According to LDA (VWN), MnIr (space group P4/mmm) (remark: not the ground state) has a net magnetic moment per formula unit of 1.02 μB.
At the BEEF-vdW level, MgPd3 (space group I4/mmm) shows a total magnetic moment of 0.00 μB/formula unit.
According to BEEF-vdW, ReNa2I6 (space group P-31m) (remark: not the ground state) has a magnetic moment of 3.00 μB per formula unit.
According to GGA-PBE, NiPtRuFe3 (space group P3m1) (remark: not the ground state) has a magnetic moment per formula unit of 7.11 μB.
According to r2SCAN+U, Cu5FeO8 (space group P-1) (remark: the magnetic order is undecided) has a net moment per formula unit of 3.00 μB.
At the r2SCAN meta-GGA level, Hf6ScLu7N14 (space group R-3) shows a magnetic moment of 0.00 μB per formula unit.
According to r2SCAN meta-GGA, GaTa2B (space group P6_3/mmc) has a magnetic moment per formula unit of 0.00 μB.
At the r2SCAN meta-GGA level, WC-type TaC (space group P-6m2) shows a magnetic moment of 0.7 μB/formula unit.
At the r2SCAN+rVV10 level, VBiBa2O6 (space group R-3) shows a net magnetic moment of 0.00 μB/formula unit.
According to B1WC, FeCsF6 (space group R-3m) (remark: another spin order may be lower) has a total magnetic moment of 3.00 μB/formula unit.
According to r2SCAN+rVV10, InMnCuTe3 (space group Cm) has a magnetic moment of 0.00 μB/formula unit.
According to r2SCAN+U, MoZnF5 (space group P2_1/c) has a net magnetic moment of 3.00 μB/formula unit.
According to HSE06 hybrid DFT, Pd4AuDy (space group F-43m) (remark: another spin order may be lower) has a total spin moment of 4.46 μB per formula unit.
According to r2SCAN meta-GGA, Fe2CaO4 (space group P2/m) has a total spin moment of 0.00 μB per formula unit.
At the r2SCAN meta-GGA level, FeMnNaS3 (space group P2_1/m) shows a magnetic moment of 0.00 μB/formula unit.
At the r2SCAN+U level, CuCo3O4 (space group C2/m) shows a total magnetic moment of 2.0 μB per formula unit.
According to r2SCAN meta-GGA, KAlS2 (space group P212121) has a magnetic moment of 0.00 μB per formula unit.
According to r2SCAN+rVV10, MgC (space group P3) has a total magnetic moment per formula unit of 0.00 μB.
At the HSE06 hybrid DFT level, Lu4N2S3 (space group Pnnm) shows a total spin moment of 0.00 μB/formula unit.
At the GGA-PBEsol level, Bi4AuFe (space group P2/m) (remark: another spin order may be lower) shows a total magnetic moment of 1.43 μB/formula unit.
At the r2SCAN+rVV10 level, LiRbBr2 (space group Cmcm) shows a net magnetic moment of 0.00 μB/formula unit.
At the r2SCAN meta-GGA level, Ni2PaB2 (space group I4/mmm) (remark: the magnetic order is undecided) shows a magnetic moment per formula unit of 0.00 μB.
According to HSE06+D3, MgTe (space group P4/nmm) has a net moment of 0.00 μB per formula unit.
According to r2SCAN+rVV10, MnCa2I6 (space group P-31m) (remark: another spin order may be lower) has a total magnetic moment of 5.00 μB/formula unit.